DFT results

compound & symmetry & system & functional & remark & result \\
\hline
tetragonal ordered Mg$_{0.25}$Hg$_{0.25}$Zn$_{0.5}$Se & I$\bar{4}$2m & N dopant on a Se site (N$_{Se}$) & r²SCAN+rVV10 with HSE06 band edges & further charges may be stable & (0/-) defect level above the top of the valence band 0.12 eV; (0/-) defect level below the bottom of the conduction band 1.85 eV \\
tetragonal AgCuGaInTe$_4$ & I$\bar{4}$ & vacancy on the Ag sublattice (V$_{Ag}$) & r²SCAN+rVV10 with HSE06 band edges & - & (0/-) defect level above the top of the valence band 0.03 eV; (0/-) defect level below the bottom of the conduction band 1.08 eV \\
orthorhombic CaSiSr & Pnma & vacancy on the Sr sublattice (V$_{Sr}$) & r²SCAN with HSE06 band edges & further charges may be stable & (2+/2-) defect level above the top of the valence band 0.07 eV; (2+/2-) defect level below the bottom of the conduction band 0.78 eV \\
pyrite-type MgTe2 & Pa-3 & O on Te's site & HSE06 & - & (0/-) defect level above the top of the valence band 0.51 eV; (0/-) defect level below the bottom of the conduction band 1.31 eV; (-/2-) defect level above the top of the valence band 0.80 eV; (-/2-) defect level below the bottom of the conduction band 1.02 eV \\